When P-4m2 Ga2AsP(112) [zincblende (110)]/P21/c La2Si2O7(011) is calculated with r2SCAN+rVV10, the ideal work of separation is 0.79 J/m^2, the shortest interatomic distance across the interface is 1.96 Å and the interface dipole Δ is 2.92 eV.
We ran r2SCAN+rVV10 on P63/mmc MoSe2(0001) on Fm-3m YN(100) and found that its ideal work of separation is 0.552 J/m^2, its shortest interatomic distance across the interface is 3.19 Å and its interface dipole Δ is 0.846 eV.
We ran r2SCAN+rVV10 on Pa-3 PtAs2(110)/Fm-3m GeTe(110), lattice match 2 and found that its ideal work of separation is 1.50 J/m^2, its shortest interatomic distance across the interface is 2.48 Å and its interface dipole Δ is 0.0587 eV.
We ran r2SCAN+rVV10 on CuZn(110) in contact with Sn-terminated Ti2SnC(0001) and found that its ideal work of separation is 1.92 J/m^2, its work of adhesion (limited to the metal's work of cohesion) is 1.92 J/m^2, its contact angle θ is 79.0 ° and its vertical distance across the interface is 2.48 Å.
When P21/c As2Se3(010) on Fm-3m Ar(110) is calculated with r2SCAN+rVV10, the ideal work of separation is 0.13 J/m^2, the shortest interatomic distance across the interface is 3.54 Å and the interface dipole Δ is 0.09 eV.
We ran r2SCAN+rVV10 on I41/a NbO2(100)/R3m ZrCl2(0001) and found that its ideal work of separation is 0.28 J/m^2, its shortest interatomic distance across the interface is 2.97 Å and its interface dipole Δ is 0.06 eV.
We ran r2SCAN+rVV10 on Pnma Sb2S3(100) on R3m BaTiO3(11-20) and found that its ideal work of separation is 0.620 J/m^2, its shortest interatomic distance across the interface is 2.35 Å and its interface dipole Δ is 0.541 eV.
We ran r2SCAN+rVV10 on P21/c MoO2(10-1)/Pm-3m TmTl(110) and found that its ideal work of separation is 2.45 J/m^2, its shortest interatomic distance across the interface is 2.05 Å and its contact potential across the interface is 0.95 eV.
When Fd-3m TiW(110) [bcc (110)]/Pbca ZnAs(010) is calculated with r2SCAN+rVV10 (remark: this method failed a lab check: work of separation), the ideal work of separation is 2.67 J/m^2.
We ran r2SCAN+rVV10 on C2/m NbTe2(20-1) on I4/mmm Pt2Si(101) and found that its ideal work of separation is 0.96 J/m^2, its shortest interatomic distance across the interface is 2.69 Å and its contact potential across the interface is -0.04 eV.
When P-6m2 WC(10-10)/Fm-3m NaI(100) is calculated with r2SCAN+rVV10 (remark: this method failed a lab check: work of separation), the ideal work of separation is 0.32 J/m^2.
We ran r2SCAN+rVV10 on Re(0001) on Ta3N5(110) (pseudobrookite structure) (remark: this method failed its lab check) and found that its ideal work of separation is 2.19 J/m^2, its work of adhesion (limited to the metal's work of cohesion) is 2.19 J/m^2 and its contact angle θ is 109 °.